Calculated properties

When melt-quenched amorphous silicon boron oxynitride (Si0.54B0.46O0.904N0.578) is calculated with DFT-r2SCAN (remark: a learned potential made the glass), the static k value is 4.821.

We ran r2SCAN+rVV10 on ordered Hg0.5Zn0.5Te (P-4m2) and found that its average Bader volume per Hg atom is 29.1 Å3, its average Bader volume per Zn atom is 17.3 Å3 and its average Bader volume per Te atom is 39.3 Å3.